- MnFeCo2Ni4 [No. 25]: DFT (PBEsol) cell volume per atom 11 Å³ per atom
- GdB12H12 [No. 9]: r2SCAN meta-GGA cell volume per atom 9 Å³ per atom
- Ca2PtGa [No. 160]: r2SCAN+rVV10 average Bader charge of Ca 1.15 e, average Bader charge of Pt -2.07 e, average Bader charge of Ga -0.24 e
- Sc3Pt4Al [No. 123]: r2SCAN meta-GGA unscreened Drude plasma frequency ħω_p 6.01 eV, smallest eigenvalue of the unscreened plasma frequency tensor 4.36 eV, lowest bulk plasmon energy 13.53 eV, localized surface plasmon resonance quality factor −ε1/ε2 at 633 nm 0.69, solar absorptance of an opaque sample 35 %, visible light transmittance of a 10 nm film 43 %
- CdBeTe2 [No. 26], at 300 K: r2SCAN+rVV10 median free path ℓ of the phonons that carry heat 110 nm, median group speed of heat-conducting phonon modes 1.8 km/s, median phonon scattering time for heat-carrying modes 62 ps
- Hf2RhIn [No. 123]: r2SCAN meta-GGA density of states at the Fermi level 0.67 per eV per atom
- Zr3GaN [No. 63]: r2SCAN meta-GGA mean imaginary part of the interband dielectric function from 800 to 2500 nm 21
- Rh2SnS3 [No. 164]: r2SCAN meta-GGA lightness in the CIE L*a*b* color space 74, color coordinate a* 0.00, yellowness (b*) -1, CIE 1976 a,b chroma 1
- YZrSb [No. 139]: r2SCAN+rVV10 rate of change of the top mode's frequency with pressure 2.2 cm-1/GPa, Grueneisen coefficient of the highest-lying vibrational mode 0.84, bulk modulus B 82 GPa
- NaCeSe4 [No. 125]: r2SCAN+rVV10 average Bader charge of Na 0.86 e, average Bader charge of Ce 1.77 e, average Bader charge of Se -0.66 e
- InGaF6 [No. 163]: r2SCAN meta-GGA (remark: without LO-TO splitting) top zone-centre optical mode 622 cm-1
- Pr14C14Cl9 [No. 7]: r2SCAN meta-GGA enthalpy of formation -1.2 eV/atom